Calculated properties

r2SCAN run on Ti3ReTc2 (P4/mmm) finished: magnetic moment = 0.00 μB per formula unit
r2SCAN+rVV10 run on monoclinic Gd2SnO5 (C2/m, No. 12) finished: net magnetic moment = 0.00 μB per formula unit
LDA run on cubic ScPdSn (F-43m, No. 216) finished: magnetic moment = 0.00 μB per formula unit
r2SCAN run on tetragonal Ta13InS2 (P4/mmm, No. 123) finished: M_tot per f.u. = 0.00 μ_B